compound; space group; system; theory; electron-phonon coupling parameter λel-ph
orthorhombic Cu2ZnS6; Pnnm, No. 58; spin-orbit: if heavy; linear response in r2SCAN; 0.34
tetragonal YFeSi; P4/nmm, No. 129; -; linear response in PBEsol; 0.40
YZr2N3; P-3m1; spin-orbit: if heavy; linear response in r2SCAN; 0.62
orthorhombic Sc4CS2; Cmmm, No. 65; -; linear response in r2SCAN; 0.26